First-principles data

1. Fm-3m Pt(111) on P63/mmc Nb2GaC(0001), fit 2: r²SCAN+rVV10 ideal work of separation (W_sep) 5.87 J/m², shortest interfacial contact distance 2.54 Å, contact potential difference V_CPD 0.939 eV